(201̄) InSb₂S₄F surface (No. 12), terminated by 2 S, with Sb beneath, from the bulk band edges | HSE06 | surface ionization energy 6.1 eV
La₃Ni₂Si₄ (lanthanum nickel silicide) (No. 12) | r²SCAN | mean Bader charge (La) 1.51 e | mean Bader charge (Ni) -0.79 e | mean Bader charge (Si) -0.74 e
YCo2SnC (Cmcm) | r²SCAN | interband ε2 (3 eV) 12 | interband ε2 (5 eV) 8.4
wurtzite CdS (P63mc) | revTPSS | energy of formation -0.6 eV/atom; vs measured: formation enthalpy -162 kJ/mol, or -0.84 eV/atom (α (hexagonal), 298 K)
Sc₂Fe₂Ge₂C (No. 12) | r²SCAN (remark: metallic, and in good metals electrons carry most of the heat) | bulk over shear modulus 1.82 | longitudinal sound speed 6.05 km/s | transverse sound speed 3.41 km/s | mean sound speed 3.79 km/s | Debye temperature 460 K | minimum lattice thermal conductivity 1.2 W/(m K)
Ca₂La₂MgTi₃O₁₂ (No. 14) | r²SCAN shifted to the HSE06 gap | refractive index at long wavelengths 2.19 | electronic permittivity 4.79 | refractive index at 589 nm 2.26 | birefringence at long wavelengths 0.044 | birefringence at 589 nm 0.047 | Abbe number 22
Na₂CuBr₄ (sodium copper bromide) (No. 65) | BEEF-vdW | net moment 0.1 μB/atom
Y8NiTe4Se3 (R-3m) | r²SCAN+rVV10 | absorption of a small sphere in water (400 to 700 nm) 17 μm²/μm³ | absorption of a small sphere in water (700 to 1350 nm) 13 μm²/μm³
Cu2CdTe3O8Cl2 (P2/c) | r²SCAN+U+rVV10 | field gradient Vzz (Cl) 6.01 ×10²¹ V/m² | field gradient's asymmetry (Cl) 0.26 | quadrupole coupling size (Cl) 11.9 MHz | highest NQR line (Cl) 6.00 MHz
C₃H₈NNaO₆S (No. 14) | r²SCAN+rVV10 shifted to the HSE06 gap | refractive index at long wavelengths 1.57 | electronic permittivity 2.46 | refractive index at 589 nm 1.58 | birefringence at long wavelengths 0.033 | birefringence at 589 nm 0.033 | Abbe number 71
Cs₂In₆Ge₃Te₁₄ (No. 164) | r²SCAN+rVV10 shifted to the HSE06 gap | computed onset above band gap 0.78 eV | onset of direct absorption at 10 per μm 2.58 eV | direct absorption at 589 nm 2.9 per μm | efficiency of an ideal solar cell 0.5 μm thick by direct absorption 15.5 %
Pd₄BiSb (palladium bismuth antimonide) (No. 12) | r²SCAN | volume 18 Å³/atom